Computed values

When YRu3B2 in P6/mmm is calculated with MACE-MPA-0 (machine-learned potential), the cell volume (Z = 1) is 80.09 Å³ and the volume per atom is 13.35 Å³.

When K6LiCu3Si2As6 in R32 is calculated with r2SCAN+rVV10, the cell volume (hexagonal axes) is 2671 Å³, the number of atoms in the cell is 108 and the volume per atom is 24.73 Å³.

We ran BEEF-vdW on BaMgCdGe2 in F222 and found that its cell volume is 518.2 Å³, its number of formula units Z is 4 and its volume per atom is 25.91 Å³.

We ran PBE on YBa2NbO6 in P4/mmm and found that its cell volume is 155.4 Å³ and its number of formula units Z is 1.

When ZrMn6GaSi5 in P-6m2 is calculated with SevenNet-l3i5 (machine-learned potential), the cell volume (Z = 1) is 165.9 Å³.

When Al2PdAu in Fm-3m is calculated with PET-OMat-S (machine-learned potential), the cell volume is 246.5 Å³ and the number of formula units Z is 4.

When CdHgZnSe3 in Imm2 is calculated with revPBE, the cell volume (12 atoms) is 350.3 Å³.

We ran r2SCAN+rVV10 on AuSbTe3 in R-3m and found that its cell volume (hexagonal axes, 120 atoms) is 3406 Å³ and its volume per atom is 28.38 Å³.